{"compound": "intermetallic TiCo6Al6", "space_group": "Immm", "system": "biaxial ε∥ = +2%, (001) plane", "method": "PBEsol", "density of states within about 0.4 eV of the Fermi level [states/eV per atom]": 1.057, "spin polarisation near the Fermi level [%]": -37.21, "largest spin moment on one atom [μB]": 0.836, "energy relative to the unstrained cell [meV/atom]": 8.478, "mean in-plane stress, positive in tension [GPa]": 5.298}
{"compound": "intermetallic Ni6InSn", "space_group": "P-6m2", "system": "B_{i}⁰ defect, periodic cell with 24 atoms", "method": "HSE12s", "density of states within about 0.4 eV of the Fermi level [states/eV per atom]": 0.364}
{"compound": "aluminum zirconium carbide (Al4Zr2C5)", "space_group": "R-3m", "system": "In_{Al} defect (site 2 of 2), 8.33% In-doped", "method": "LDA", "density of states within about 0.4 eV of the Fermi level [states/eV per atom]": 0.164}
{"compound": "niobium disulfide", "space_group": "P63/mmc", "method": "LAK", "density of states within about 0.4 eV of the Fermi level [states/eV per atom]": 0.579}
{"compound": "Sc2CrAu9", "space_group": "P4/mmm", "method": "vdW-DF2", "density of states within about 0.4 eV of the Fermi level [states/eV per atom]": 0.698, "spin polarisation near the Fermi level [%]": 3.11, "largest spin moment on one atom [μB]": 3.808}
{"compound": "LaMn2Si2N", "space_group": "Cmmm", "method": "PBEsol", "remark": "doubtful: the average over energy may be far from the value at the Fermi level itself, and can even change the other way", "density of states within about 0.4 eV of the Fermi level [states/eV per atom]": 0.695}
{"compound": "intermetallic Co2Pt8ZnCd", "space_group": "I4/mmm", "system": "at p = 5 GPa", "method": "r2SCAN", "density of states within about 0.4 eV of the Fermi level [states/eV per atom]": 0.646, "spin polarisation near the Fermi level [%]": -31.70, "largest spin moment on one atom [μB]": 2.230}
{"compound": "CaMoO3", "space_group": "Pnma", "method": "PBEsol", "density of states within about 0.4 eV of the Fermi level [states/eV per atom]": 0.500}
{"compound": "W5AlN6", "space_group": "P3m1", "method": "rev-vdW-DF2", "density of states within about 0.4 eV of the Fermi level [states/eV per atom]": 0.562}
{"compound": "intermetallic Ta2NbCo6Ga3", "space_group": "Immm", "method": "LDA", "density of states within about 0.4 eV of the Fermi level [states/eV per atom]": 0.748, "spin polarisation near the Fermi level [%]": -7.33, "largest spin moment on one atom [μB]": 0.830}
{"compound": "scandium sulfide (Sc2S)", "space_group": "P63mc", "system": "Se_{S} defect, substitution level 1/8", "method": "r2SCAN+D3(BJ)-ATM", "density of states within about 0.4 eV of the Fermi level [states/eV per atom]": 0.904}
{"compound": "tantalum niobium carbide (TaNb5C6)", "space_group": "P-3m1", "system": "Si_{C} defect (site 3 of 3), substitution level 1/24", "method": "r2SCAN", "density of states within about 0.4 eV of the Fermi level [states/eV per atom]": 0.336}
{"compound": "ZrTi2N3", "space_group": "P4/mmm", "method": "WC", "density of states within about 0.4 eV of the Fermi level [states/eV per atom]": 0.401}
{"compound": "CaY2Au2AgIn3", "space_group": "Ima2", "method": "r2SCAN", "density of states within about 0.4 eV of the Fermi level [states/eV per atom]": 0.432, "energy relative to the Amm2 order [meV/atom]": -4.614}
{"compound": "intermetallic V3Ag2", "space_group": "Fmmm", "method": "HSE06", "density of states within about 0.4 eV of the Fermi level [states/eV per atom]": 0.517}
{"compound": "intermetallic Ca2PtAl3", "space_group": "R-3m", "system": "Mg_{Ca} defect, 6.25% Mg-doped", "method": "HSE12s", "density of states within about 0.4 eV of the Fermi level [states/eV per atom]": 0.368}
{"compound": "Hf3Pd4Ge2Si2", "space_group": "C2/m", "system": "Ta_{Hf} defect (13-fold site), substitution level 1/9", "method": "PBEsol", "density of states within about 0.4 eV of the Fermi level [states/eV per atom]": 0.375}
{"compound": "antiperovskite Yb3SnO", "space_group": "Pm-3m", "method": "HSE06", "density of states within about 0.4 eV of the Fermi level [states/eV per atom]": 0.049}
{"compound": "Sn5TeSe5", "space_group": "P-1", "method": "optPBE-vdW", "density of states within about 0.4 eV of the Fermi level [states/eV per atom]": 0.441}
{"compound": "scandium ruthenium silver carbide (Sc2RuAgC)", "space_group": "P4/mmm", "system": "Fe_{Ru} defect, substitution level 1/6", "method": "HSE06", "density of states within about 0.4 eV of the Fermi level [states/eV per atom]": 0.390, "spin polarisation near the Fermi level [%]": -4.34, "net spin moment of the cell [μB]": 1.516, "largest spin moment on one atom [μB]": 2.420}
{"compound": "intermetallic Sc6Au5Ga", "space_group": "Cmmm", "method": "HSE06", "density of states within about 0.4 eV of the Fermi level [states/eV per atom]": 0.442}
{"compound": "rubidium nickel oxide (Rb3NiO2)", "space_group": "P42/mnm", "system": "without spin polarization", "method": "SCAN", "density of states within about 0.4 eV of the Fermi level [states/eV per atom]": 0.930}
{"compound": "AuSe6Br2", "space_group": "P-1", "system": "Au_{i}⁰ defect, periodic cell with 27 atoms", "method": "r2SCAN+D3(BJ)", "remark": "doubtful: the average over energy may be far from the value at the Fermi level itself, and can even change the other way", "density of states within about 0.4 eV of the Fermi level [states/eV per atom]": 0.243}
{"compound": "V2CoGa", "space_group": "P4/mmm", "system": "Al substituting for Co, 1 in 8", "method": "PBEsol", "density of states within about 0.4 eV of the Fermi level [states/eV per atom]": 1.042, "spin polarisation near the Fermi level [%]": -0.54, "net spin moment of the cell [μB]": 2.529, "largest spin moment on one atom [μB]": 0.623}